{"compound": "In1 Rh1 Ru1 Sn1", "space_group": "Pmmm", "method": "DFT (r2SCAN)", "volume-normalized absorption cross section of a small nanosphere in water (400–700 nm) [μm²/μm³]": 16, "volume-normalized absorption cross section of a small nanosphere in water (700–1350 nm) [μm²/μm³]": 6.0}
{"compound": "Bi5 In1 Sr2", "space_group": "I4/mmm", "method": "r²SCAN+rVV10", "average QTAIM atomic volume of Sr [Å3]": 19.7, "average QTAIM atomic volume of In [Å3]": 29.9, "average QTAIM atomic volume of Bi [Å3]": 35.9}
{"compound": "Er3 K4 O8 Sc1", "space_group": "R-3m", "system": "K vacancy, Wyckoff site 3a, (x, y, z) = (0, 0, 0), atomic chemical potentials minimizing the defect formation energy", "method": "r²SCAN with HSE06 band edges", "remark": "further charges may be stable", "formation energy at the VBM for charge state 0 [eV]": 1.26, "formation energy at the VBM for charge state -1 [eV]": 2.19}
{"compound": "Ca1 In1 Mg1 Sn1", "space_group": "Pmmm", "method": "DFT (r2SCAN)", "Ca 3d partial density of states at the Fermi level per eV per Ca atom": 0.32, "In 5s partial density of states at the Fermi level per eV per In atom": 0.097, "In 5p partial density of states at the Fermi level per eV per In atom": 0.36, "Sn 5s partial density of states at the Fermi level per eV per Sn atom": 0.051, "Sn 5p partial density of states at the Fermi level per eV per Sn atom": 0.31}
{"compound": "AgInS2", "space_group": "R-3m", "system": "(11-20) surface, ending in AgInS2 over AgInS2, from the bulk band edges", "method": "DFT (r2SCAN)", "surface ionization potential (IP) [eV]": 5.7}
{"compound": "Cr1 Se3 Sn1", "space_group": "P21/m", "system": "at T = 600 K", "method": "r²SCAN+rVV10", "median heat-carrier MFP [nm]": 29, "median group velocity v_g of the heat carriers [km s⁻¹]": 2.1, "median lifetime of heat-carrying phonons [ps]": 11}
{"compound": "Co8 Sn1", "space_group": "I4/mmm", "method": "DFT-PBEsol", "λ_ep (minority spin)": 0.70, "electron–phonon transport coupling constant λ_tr for minority-spin carriers": 0.78}
{"compound": "Li1 Sc1 Sn1", "space_group": "F-43m", "method": "hybrid DFT (HSE06)", "cell volume per atom [A^3/atom]": 25}